DFT results

r2SCAN meta-GGA run on Ga2Os [No. 70] finished: cell volume = 339.3 Å³, number of atoms in the cell = 24, volume per atom = 14.14 Å³
DFT-LDA run on Li3PS2Se2 [P21] finished: volume of the conventional unit cell = 317.1 Å³, number of formula units Z = 2
GGA-PBEsol run on VWRu2O8 [No. 65] finished: conventional cell volume = 247.3 Å³, number of formula units Z = 2
PET-OMat-S (machine-learned potential) run on GaIn7P2As6 [No. 25] finished: volume of the conventional unit cell (16 atoms) = 449.4 Å³
GGA-PBEsol run on Cu4Zr6LuY [No. 107] finished: unit cell volume (Z = 2) = 467.7 Å³
r2SCAN+rVV10 run on CuMnP [No. 131] finished: unit cell volume = 85.68 Å³, number of atoms in the cell = 6
PET-MAD-S 1.6 (machine-learned potential) run on Al2InScN4 [No. 74] finished: cell volume = 321.4 Å³, number of atoms in the cell = 32
r2SCAN meta-GGA run on Cu4AuLa [No. 216] finished: unit-cell volume (24 atoms) = 379.4 Å³
PET-MAD-S 1.6 (machine-learned potential) run on Hf2VNbSi4 [Pmmm] finished: unit-cell volume (8 atoms) = 127.8 Å³, volume per atom = 15.98 Å³
PET-OMat-S (machine-learned potential) run on CuCo4Lu5 [No. 123] finished: unit cell volume (10 atoms) = 177.0 Å³, volume per atom = 17.70 Å³
r2SCAN+rVV10 run on In30MnSiAs32 [No. 215] finished: conventional cell volume (64 atoms) = 1777 Å³
r2SCAN meta-GGA run on SrAl2O7B2 [No. 167] finished: volume of the unit cell (hexagonal axes) = 1004 Å³, number of atoms in the cell = 72
GGA-PBEsol run on dimolybdenum nitride [No. 59] finished: volume of the unit cell (Z = 2) = 70.43 Å³, volume per atom = 11.74 Å³
r2SCAN+rVV10 run on ScFeO3 [No. 62] finished: conventional cell volume = 219.6 Å³, number of formula units Z = 4, volume per atom = 10.98 Å³
r2SCAN meta-GGA run on Hg4MgS5 [No. 186] finished: unit cell volume (20 atoms) = 509.0 Å³
r2SCAN meta-GGA run on BaMg2Al [Cmcm] finished: unit cell volume = 490.2 Å³, number of formula units Z = 4